Within r2SCAN+rVV10, CuCl2 (Pnnm) is found to have a volume of the conventional unit cell (6 atoms) of 126.8 Å³.

TiMnSb (P4/nmm, tetragonal) was studied in r2SCAN meta-GGA, where its unit cell volume equals 110.8 Å³ and its number of formula units Z equals 2.

Within r2SCAN meta-GGA, Y₂Mg₃Si₂ (C2/m, monoclinic) is found to have a volume of the conventional unit cell of 309.1 Å³ and a number of atoms in the cell of 14.

SrAlPdGe₂ (I4̄m2, tetragonal) was studied in r2SCAN+SOC, where its unit cell volume (10 atoms) equals 198.7 Å³.

Nb₂MoPb₅Te₂ (P4/mmm, tetragonal) was studied in r2SCAN+rVV10, where its volume of the unit cell (Z = 1) equals 262.6 Å³.

Within SCAN, MgAl (Pm-3m) is found to have a unit cell volume of 38.76 Å³, a number of formula units Z of 1 and a volume per atom of 19.38 Å³.

UNTe (P4/nmm) was studied in GGA-PBE, where its volume of the unit cell (Z = 2) equals 127.0 Å³.

Within DFT-LDA, SrRuGa (P4/nmm, tetragonal) is found to have a unit cell volume of 133.3 Å³ and a number of formula units Z of 2.

Within HSE06 hybrid DFT, Y2NiF8 (C2/m) is found to have a unit cell volume (22 atoms) of 289.1 Å³.

KCaScF6 (P-6) was studied in PET-MAD-S 1.6 (machine-learned potential), where its volume of the unit cell equals 109.5 Å³ and its number of formula units Z equals 1.

MgF2 (Cmce) was studied in r2SCAN meta-GGA, where its unit cell volume equals 142.2 Å³ and its number of atoms in the cell equals 12.

B2 TiRu was studied in DFT-LDA, where its cell volume equals 27.65 Å³ and its number of atoms in the cell equals 2.

Within GGA-PBEsol, CuMn₂As₂O₈ (P1̄, triclinic) is found to have a unit cell volume (Z = 1) of 162.2 Å³ and a volume per atom of 12.48 Å³.

TmZn2 (Imma) was studied in r2SCAN meta-GGA, where its cell volume (12 atoms) equals 226.1 Å³ and its volume per atom equals 18.84 Å³.

Within r2SCAN+U+rVV10, Rb₂WBr₄Cl₂ (C2/m, monoclinic) is found to have a unit-cell volume of 549.2 Å³, a number of atoms in the cell of 18 and a volume per atom of 30.51 Å³.

CsKPdSe₂ (Imm2, orthorhombic) was studied in HSE06 hybrid DFT, where its cell volume (10 atoms) equals 305.1 Å³.